Calculated properties

Formula, Space group, Theory, Remark, Result
Sn3SiO8, Pmmm, rigid-ion Morse (force field), -, unit cell volume 132.7 Å³; number of formula units Z 1; volume per atom 11.06 Å³
ZrSiC2, P3m1, PET-OMat-S (machine-learned potential), -, unit cell volume 107.8 Å³; number of formula units Z 2
Y2ScAlO6, P21/c, DFT (PBE), -, unit cell volume (Z = 2) 229.0 Å³
MgZnO2, Pmc2_1, RPBE, -, unit cell volume 102.1 Å³; number of formula units Z 2; volume per atom 12.77 Å³
L12 FeCu3, -, SevenNet-0 (machine-learned potential), not the ground state, unit cell volume (4 atoms) 48.22 Å³
Zn3WO6, Pa-3, r2SCAN meta-GGA, -, unit cell volume (Z = 8) 965.6 Å³
thortveitite-type Sc2Si2O7, -, PET-OMat-S (machine-learned potential), -, unit cell volume 260.3 Å³; number of atoms in the cell 22; volume per atom 11.83 Å³
K2Fe(SeO4)2·2H2O, P-1, r2SCAN+U, -, unit cell volume (Z = 1) 240.2 Å³
Sn2ZrPbO6, P4mm, DFT (PBEsol), -, unit cell volume (Z = 1) 139.2 Å³
ZrMnGe, Pnma, DFT (PBEsol), -, unit cell volume (Z = 4) 188.4 Å³; volume per atom 15.70 Å³
FeInO3, R3m, r2SCAN meta-GGA, -, "unit cell volume (hexagonal axes, Z = 3) 176.2 Å³"
MgO, -, r2SCANh, -, unit cell volume 73.68 Å³; number of formula units Z 4; volume per atom 9.210 Å³